DFT results

Within GGA-PBEsol, Cs2NiF6 (cesium hexafluoronickelate(IV)) (Fm-3m, No. 225) is found to have a volume of the conventional unit cell (Z = 4) of 692.1 Å³.
Within BLYP, L12 Fe3Ge is found to have a volume of the conventional unit cell (Z = 1) of 51.71 Å³ and a volume per atom of 12.93 Å³.
the lutetium scandium germanide LuScGe2 (Pm, No. 6) was studied in PET-OMat-S (machine-learned potential), where its volume of the conventional unit cell (4 atoms) equals 81.77 Å³ and its volume per atom equals 20.44 Å³.
Within r²SCAN, the Mn-Ru-Ni-Al compound MnRuNiAl (F-43m, No. 216) is found to have a volume of the conventional unit cell of 202.8 Å³, a number of formula units Z of 4 and a volume per atom of 12.68 Å³.
the technetium iron germanide Tc2FeGe (Fm-3m, No. 225) was studied in r²SCAN, where its volume of the conventional unit cell (16 atoms) equals 214.2 Å³.
the Nb-W-Mo compound Nb2WMo (P4/mmm, No. 123) was studied in PET-OMat-S (machine-learned potential), where its volume of the conventional unit cell equals 68.11 Å³ and its number of atoms in the cell equals 4.
Within r²SCAN, pseudo-orthorhombic CAS2 is found to have a volume of the conventional unit cell of 342.9 Å³, a number of formula units Z of 2 and a volume per atom of 13.19 Å³.
Within PET-OMat-S (machine-learned potential), Cs3TeH (Pm-3m, No. 221) is found to have a volume of the conventional unit cell (Z = 1) of 212.4 Å³.
Within HSE, TlSbTe2 (thallium antimony telluride) (C2/m, No. 12) is found to have a volume of the conventional unit cell (Z = 2) of 271.1 Å³.
MgScPt (P21/m) was studied in GGA-PBEsol, where its volume of the conventional unit cell (6 atoms) equals 109.6 Å³ and its volume per atom equals 18.27 Å³.
Within r²SCAN, Gd2MoO2 (I4/mmm) is found to have a volume of the conventional unit cell (Z = 2) of 196.9 Å³.
the Mo-Rh compound MoRh5 (Cmmm, No. 65) was studied in r²SCAN, where its volume of the conventional unit cell (12 atoms) equals 167.5 Å³ and its volume per atom equals 13.96 Å³.
the yttrium copper silicide YCu2Si (Pmmn, No. 59) was studied in r²SCAN, where its volume of the conventional unit cell (Z = 8) equals 538.9 Å³.
Nb2MoCo (P4/mmm) was studied in SCAN+rVV10, where its volume of the conventional unit cell (Z = 1) equals 62.10 Å³.
Zn2TiO4 (zinc orthotitanate) (C2, No. 5) was studied in r²SCAN, where its volume of the conventional unit cell (112 atoms) equals 1207 Å³.
Within PET-OMAD-S (machine-learned potential), the zirconium vanadium nitride ZrV4N5 (Immm, No. 71) is found to have a volume of the conventional unit cell (Z = 2) of 184.2 Å³.
TiNbAgAl5 (P4/mmm) was studied in r²SCAN, where its volume of the conventional unit cell (8 atoms) equals 129.8 Å³ and its volume per atom equals 16.23 Å³.
Within PET-OMAD-S+D3(BJ) (machine-learned potential), half-Heusler lithium zinc nitride is found to have a volume of the conventional unit cell of 110.2 Å³, a number of formula units Z of 4 and a volume per atom of 9.181 Å³.
the zinc mercury oxide Zn2HgO3 (C2/m, No. 12) was studied in GGA-PBEsol, where its volume of the conventional unit cell equals 276.5 Å³, its number of formula units Z equals 4 and its volume per atom equals 11.52 Å³.
Within revTPSS, the thallium silver telluride TlAgTe2 (I-4m2, No. 119) is found to have a volume of the conventional unit cell (8 atoms) of 224.4 Å³.
the Ti-Al compound Ti3Al7 (C2/m, No. 12) was studied in GGA-PBEsol, where its volume of the conventional unit cell (20 atoms) equals 311.1 Å³.
Within r2SCAN+rVV10, C11H12N4 (P-1, No. 2) is found to have a volume of the conventional unit cell of 492.5 Å³, a number of formula units Z of 2 and a volume per atom of 9.120 Å³.
the tin manganese chromium oxide SnMnCrO6 (P312, No. 149) was studied in MACE-MPA-0 (machine-learned potential), where its volume of the conventional unit cell (9 atoms) equals 95.65 Å³ and its volume per atom equals 10.63 Å³.
Sr2FeRuO6 (Fm-3m) was studied in r2SCAN+U, where its volume of the conventional unit cell (Z = 4) equals 484.0 Å³ and its volume per atom equals 12.10 Å³.